{"formula": "Zn3Mn5O8", "sg": "P1", "xc": "r²SCAN+U", "volume [Å³ per atom]": 12.8}
{"formula": "CaMg2Cl6·12H2O", "sg": "R-3, rhombohedral", "xc": "r²SCAN+rVV10", "mean electron effective mass [electron masses]": 0.46}